DFT results

Compound, Symmetry, Method, Result
rhombohedral ZrSnSe2 (zirconium tin selenide), R-3m, r2SCAN+rVV10, minimum zirconium–selenium bond distance d_min 2.68 Å; minimum tin–selenium bond distance d_min 2.93 Å
triclinic K2CoSi4O10, P-1, r2SCAN+U, electron occupation of the 3p subshell per potassium atom 6.0; barycentre of the filled part of the K 3p band referenced to the valence band edge E_v -12.50 eV; electron occupation of the 3d subshell per cobalt atom 7.2; barycentre of the filled part of the Co 3d band referenced to the valence band edge E_v -2.31 eV; electron occupation of the 3p subshell per silicon atom 0.9; barycentre of the filled part of the Si 3p band referenced to the valence band edge E_v -6.04 eV